1. MnTaO4 in P-1: r²SCAN+rVV10 magnetic moment 0.0 μB per atom
2. Na16O7 in Fm-3m, gap: G0W0: the Bethe-Salpeter equation (on r²SCAN's bands, from G0W0's gap) calculated E_opt (lowest bright exciton, QP gap from G0W0) 1.74 eV